DFT results

1. Zr12Si8SeS3 [P21/m, monoclinic]: r2SCAN volume of the unit cell 861.1 Å³, number of atoms in the cell 48
2. Ga3Te2S [C2/m, monoclinic]: PET-MAD-S 1.6+D3(BJ) (machine-learned potential) volume of the unit cell 679.1 Å³, number of formula units Z 4
3. Ba2YWO6 [C2/m]: r²SCAN+U volume of the unit cell (20 atoms) 298.8 Å³
4. Sc2BiO [P4/nmm, tetragonal]: r²SCAN+rVV10 volume of the unit cell 148.2 Å³, number of atoms in the cell 8
5. InGa4P2Bi3 [R3m, rhombohedral]: r2SCAN volume of the unit cell (hexagonal axes) 845.7 Å³, number of atoms in the cell 30, volume per atom 28.19 Å³
6. Y2Sc3AlN6 [Cm, monoclinic]: AM05 volume of the unit cell (24 atoms) 288.2 Å³
7. Ta3Ni4 [I4/mmm, tetragonal]: MACE-MPA-0 (machine-learned potential) volume of the unit cell 196.2 Å³, number of formula units Z 2, volume per atom 14.02 Å³
8. Mg3Pd2Au3 [Pmmm, orthorhombic]: r2SCAN volume of the unit cell (8 atoms) 131.6 Å³
9. Li2TaNbO6 [Imm2, orthorhombic]: MACE-MPA-0 (machine-learned potential) volume of the unit cell (20 atoms) 257.6 Å³
10. Ag2SeF6 [P42/mnm, tetragonal]: r²SCAN+rVV10 volume of the unit cell 281.7 Å³, number of atoms in the cell 18, volume per atom 15.65 Å³
11. YTa2Si2C [P4/mmm]: PBEsol+SOC volume of the unit cell 98.98 Å³, number of atoms in the cell 6
12. YbTlSSe [R3m]: PBE (remark: doubtful) volume of the unit cell (hexagonal axes, Z = 3) 313.8 Å³
13. BaSrAgSbO6 [I-4, tetragonal]: LDA volume of the unit cell (20 atoms) 268.9 Å³
14. guanajuatite (bismuth selenide): GFN1-xTB (tight binding) volume of the unit cell 503.0 Å³, number of formula units Z 4, volume per atom 25.15 Å³
15. PaPtZn [P63/mmc, hexagonal]: r2SCAN volume of the unit cell (6 atoms) 113.9 Å³, volume per atom 18.98 Å³
16. Y2Sc2O [P4/mmm, tetragonal]: BEEF-vdW volume of the unit cell 109.5 Å³, number of formula units Z 1, volume per atom 21.89 Å³